When Cu2MgBa2 (Immm) is calculated with r²SCAN, the cell volume is 296.7 Å³, the number of atoms in the cell is 10 and the volume per atom is 29.67 Å³.

When orthorhombic lanthanum scandium oxide is calculated with r²SCAN, the unit cell volume is 266.4 Å³ and the number of atoms in the cell is 20.

We ran r²SCAN on Zr7N8 (Fm-3m) and found that its volume of the unit cell (Z = 4) is 759.0 Å³.

We ran PET-OMat-S (machine-learned potential) on Ir4W (I4/m) and found that its unit cell volume (10 atoms) is 147.7 Å³.

We ran PET-OMat-S+D3(BJ) (machine-learned potential) on InGaAsBi (R3m) and found that its volume of the unit cell (hexagonal axes, Z = 3) is 363.5 Å³.

When BaAg2GeCl6 (R3) is calculated with WC, the conventional cell volume (hexagonal axes, 30 atoms) is 773.2 Å³.

When PtPdCaGe2 (I-4m2) is calculated with AM05, the cell volume (10 atoms) is 184.0 Å³ and the volume per atom is 18.40 Å³.

We ran GGA-PBEsol on AgKH2 (C2/m) and found that its volume of the unit cell (Z = 4) is 300.3 Å³.

We ran rev-vdW-DF2 on ZrO(CN2) (Imm2) and found that its unit cell volume (Z = 2) is 158.4 Å³.

When Au3Sr2Si (Pmm2) is calculated with GGA-PBEsol, the unit-cell volume (Z = 1) is 143.1 Å³.

When RaTe3O9 (P21/m) is calculated with HSE, the volume of the conventional unit cell is 411.3 Å³, the number of formula units Z is 2 and the volume per atom is 15.82 Å³.

When MgAu2SiTe4 (I-4) is calculated with HSE, the cell volume V is 487.5 Å³ and the number of atoms in the cell is 16.